When orthorhombic CsSrAsO4 (#63) is calculated with r2SCAN meta-GGA, the volume of the unit cell is 507.1 Å³ and the number of atoms in the cell is 28.
We ran r2SCAN+rVV10 on tetragonal La2CoAuC (#123) and found that its volume of the unit cell is 103.4 Å³ and its number of formula units Z is 1.
When tetragonal SiGe (#95) is calculated with GFN1-xTB (tight binding), the volume of the unit cell is 184.8 Å³ and the number of formula units Z is 4.
We ran r2SCAN meta-GGA on Ba3In3Ga (C2/m) and found that its volume of the unit cell is 1018 Å³, its number of formula units Z is 4 and its volume per atom is 36.35 Å³.
When triclinic Mg4In2O6(O2) (#1) is calculated with r2SCAN meta-GGA, the volume of the unit cell (42 atoms) is 451.9 Å³.
We ran MACE-MPA-0 (machine-learned potential) on monoclinic KSbS2 (#15) and found that its volume of the unit cell (Z = 4) is 501.6 Å³ and its volume per atom is 31.35 Å³.
When monoclinic Ca2Ag2Ni7Au (#6) is calculated with GGA-PBEsol, the volume of the unit cell is 170.8 Å³ and the number of formula units Z is 1.
We ran r2SCAN+rVV10 on monoclinic Al3SbSe4 (#11) and found that its volume of the unit cell is 416.6 Å³, its number of atoms in the cell is 16 and its volume per atom is 26.04 Å³.
We ran SevenNet-0 (machine-learned potential) on rhombohedral Cd3ZnSeTe3 (#160) and found that its volume of the unit cell (hexagonal axes, 24 atoms) is 790.7 Å³.
We ran DFT-LDA on Sn3GeSe8 (P-3m1) and found that its volume of the unit cell is 287.3 Å³ and its number of atoms in the cell is 12.
When BaBi2S3O3 (Cm) is calculated with SevenNet-0 (machine-learned potential), the volume of the unit cell is 419.0 Å³, the number of formula units Z is 2 and the volume per atom is 23.28 Å³.
When orthorhombic ZrNbFe2P2 (#31) is calculated with WC, the volume of the unit cell is 157.1 Å³ and the number of atoms in the cell is 12.
When tetragonal Y3ZnAl2 (#123) is calculated with HSE06 hybrid DFT, the volume of the unit cell is 139.3 Å³ and the number of atoms in the cell is 6.
We ran GGA-PBEsol on Sr2ZnCd3Ga2Si2 (C2) and found that its volume of the unit cell is 426.1 Å³ and its number of formula units Z is 2.
When KRhSe2 (C2/m) is calculated with SOGGA, the volume of the unit cell (8 atoms) is 179.0 Å³.
We ran r2SCAN meta-GGA on Rh2CoAl (P4/mmm) and found that its volume of the unit cell (Z = 1) is 52.08 Å³.
We ran r2SCAN meta-GGA on tetragonal CuMn3N4 (#139) and found that its volume of the unit cell is 145.3 Å³, its number of formula units Z is 2 and its volume per atom is 9.080 Å³.
We ran MACE-MPA-0 (machine-learned potential) on InGaAl2O6 (R3) and found that its volume of the unit cell (hexagonal axes) is 299.2 Å³ and its number of atoms in the cell is 30.
When orthorhombic LiTiPO (#51) is calculated with PET-OMat-S (machine-learned potential), the volume of the unit cell (8 atoms) is 117.6 Å³.
We ran TPSS on alpha-Mg2C3 and found that its volume of the unit cell (Z = 2) is 126.7 Å³.
We ran HSE06+D3(BJ) on trigonal TaWTi2S8 (#156) and found that its volume of the unit cell (12 atoms) is 213.8 Å³.
When monoclinic Dy2Mn3Sb3O14 (#12) is calculated with PBE+U, the volume of the unit cell is 549.1 Å³ and the number of formula units Z is 2.
We ran r2SCAN meta-GGA on cubic CaLaAg2 (#225) and found that its volume of the unit cell is 421.7 Å³ and its number of atoms in the cell is 16.
We ran GGA-PBE on zinc-blende GaSb (F-43m) and found that its volume of the unit cell is 242.3 Å³ and its number of atoms in the cell is 8.